Simulation summary

* CuPtTe4 (space group P2/m): r²SCAN+rVV10 C11 71.7 GPa, C12 42.2 GPa, C13 22.6 GPa, C22 138 GPa, C23 33.1 GPa, C33 95.8 GPa